DFT results

We ran DFT (r2SCAN) on monoclinic C2Ce2Cl (C2/c) and found that its minimum C–C interatomic distance is 1.37 angstrom, its dNN(Ce–C) is 2.32 angstrom and its dNN(Ce–Cl) is 3.13 angstrom.
We ran r2SCAN+rVV10 on In2Te3 (Cc) and found that its VBM-referenced center of mass of the occupied Te 5p partial DOS is -2.49 eV.
We ran r2SCAN+rVV10 shifted to the HSE06 gap on monoclinic C14H14FeO7 (P21) and found that its refractive index at 589 nm at 46° to the c axis is 1.73, its refractive index n at 25° from [100] (λ = 589 nm) is 1.77 and its b-axis refractive index at 589 nm is 1.77.
When the Li2O(111)/TiCoSb(110) interface is calculated with r2SCAN+rVV10 with HSE06 band edges, the valence band lineup (Li2O measured from TiCoSb) is -2.82 eV and the conduction band lineup (Li2O measured from TiCoSb) is 2.45 eV.
When tetragonal Cu3O4P (I-42m) is calculated with HSE06 + SOC, the conductivity-to-relaxation-time ratio (undoped, a direction, 900 K) is 0.0063 ×10¹⁸ per Ω m s and the undoped conductivity σ along lattice vector c divided by scattering time τ at 900 K is 0.0056 ×10¹⁸ per Ω m s.
We ran DFT (r2SCAN) on orthorhombic C2CaO4 (Pmna) and found that its bulk elastic modulus is 52 GPa.
When Fe2RuPt9 (P4/mmm) is calculated with DFT (r2SCAN), the magnetic moment is 0.00 μ_B/atom.
We ran r2SCAN+rVV10 on triclinic C22H24CuN14O6 (P-1) and found that its magnetic moment is 0.01 μ_B/atom.
We ran SevenNet-l3i5 (machine-learned potential) on trigonal Ga2LaSrZn2 (P-3m1) and found that its lowest zone-center optical phonon frequency (negative if imaginary) is 62.41 cm-1.
When monoclinic La8Ru2Zn (C2/m) is calculated with DFT (r2SCAN), the magnetic moment is 0.15 μ_B/atom.
We ran DFT (r2SCAN) on tetragonal Ga7Pt2Sc (I4/mmm) and found that its enthalpy of formation is -0.61 eV atom⁻¹.
When hexagonal B6HfTa2 (P6/mmm) is calculated with DFT (PBEsol), the density of states within about 0.2 eV of the Fermi energy is 0.249 states/eV per atom, the polycrystalline shear modulus in the Voigt-Reuss-Hill approximation is 228.6 GPa, the Hill-averaged Young's modulus is 546.7 GPa, the elastic stiffness constant C11 is 621.5 GPa, the elastic stiffness constant C12 is 123.9 GPa and the elastic stiffness constant C13 is 186.2 GPa.
We ran hybrid DFT (HSE06) on the (101) surface of tetragonal Al4Mo2Sc (I4/mmm) (slab thickness = 4.1 Å) and found that its density of states within about 0.2 eV of the Fermi energy is 0.473 states/eV per atom.
When Ba2AsTaO6 (Fm-3m) is calculated with DFT (PBEsol), the bulk elastic modulus is 152 GPa.
When a Na-for-Mo substitution in 2H-MoS2 (at the chemical potential limit most favorable to the defect) is calculated with r2SCAN+rVV10 with HSE06 band edges (remark: further charges may be stable), the defect formation energy E^f for a mid-gap Fermi level is 4.18 eV.
We ran r2SCAN+rVV10 on monoclinic Mn2Se6Ti (C2/m) and found that its plasma frequency is 0.62 eV, its rms electron group velocity at EF is 1.98 ×10⁵ m/s, its interconnect figure of merit ρλ is 298 ×10⁻¹⁶ Ω m², its minimum plasma frequency is 0.26 eV, its maximum Drude plasma frequency is 0.77 eV and its electrical resistivity times electron mean free path (ρ·λ) for transport along the best axis is 209 ×10⁻¹⁶ Ω m².